Calculated properties

With r2SCAN meta-GGA, we obtain for Rb5Np2O8(O2)2 [C2/m] an average Bader volume of Rb of 27.0 Å^3, an average Bader volume of Np of 12.6 Å^3 and an average Bader volume of O of 16.3 Å^3. Calculations on CePuBr$_{5}$ [P2$_{1}$/m] with r2SCAN+rVV10 yield an average Bader volume of Ce of 21.7 Å^3, an average Bader volume of Pu of 22.9 Å^3 and an average Bader volume of Br of 34.6 Å^3.